Computed values

compound; space group; case; experimental value; theory; remark; result
Ni3HfB2; P6/mmm; -; -; r2SCAN; -; "G-modulus 123 GPa; tensile modulus 315 GPa"
SmRh3B; Pm-3m; -; -; r2SCAN; -; "reflectivity for light of wavelength 450 nm 61 %; reflectivity for light of wavelength 550 nm 52 %; reflectivity for light of wavelength 633 nm 54 %; reflectivity for light of wavelength 650 nm 54 %"
V2BiYO8; I-4m2; -; -; r2SCAN; -; "n_o 2.071; index of refraction for c-polarized light 2.324"
Sc4ZnAs4S; R3m; -; -; PET-OMAD-S (machine-learned potential); -; enthalpy of formation -0.8 eV/atom
uranium arsenide; P63/mmc; initial structure: NiAs type; UAs (Fm-3m): ordered moment 2.2 μB (for U); LDA; -; "near-Fermi-level density of states (DOS, window half-width ≈ 0.2 eV) 2.322 states/eV per atom; mean Fermi speed 1.159 10⁵ m/s; spin polarization near E_F 62.65 %; Voigt–Reuss–Hill shear modulus 44.81 GPa; Young's modulus E in the Hill approximation 115.8 GPa; max. atomic spin moment m_s 1.886 μB"
In3AuCo2Ni4; Pm; (001) in-plane biaxial strain of +1.5%; -; r2SCAN; -; magnetic moment per atom 0.5 Bohr magnetons per atom
Cr12La; I4/mmm; -; -; PBEsol; -; near-Fermi-level density of states (DOS, window half-width ≈ 0.4 eV) 1.188 states/eV per atom
Sc3InN2; P63/mmc; -; -; r2SCAN; -; "resistivity temperature coefficient α at 300 K 0.41 % per K; ρ(77 K) 2.3 uOhm cm; electrical resistivity ρ at 300 K of a 8 nm wire oriented along the most favourable of the three axes 22 uOhm cm; current-weighted electron mean free path at 300 K 9.6 nm; Drude relaxation time at 300 K 16 fs; electron thermal conductivity k_e at 300 K (WF law) 41 W/(m·K)"
ZnF2 (100) with a Sb (0001) overlayer; -; -; -; r²SCAN+rVV10 with HSE06 band edges; -; electron injection barrier 0.671 eV
Pd2Ni5Cr; I4/mmm; -; -; r2SCAN; -; average chromium spin moment with its induced spin polarisation included 5.4 μB
glassy SiAlON (21.1 at.% Si, 20.2 at.% Al, 31.1 at.% O and 27.6 at.% N); -; -; -; r2SCAN; a learned potential made the glass; total dielectric constant (electronic + ionic) 8.341
WMg6O8; Cmmm; -; -; r²SCAN with independent particles and G0W0's gap; -; "ε_∞ (IPA) 3.56; maximum theoretical power conversion efficiency (PCE) of a solar absorber layer 500 nm thick 2.6 %; abs. coeff. (589 nm) 0.00 per μm"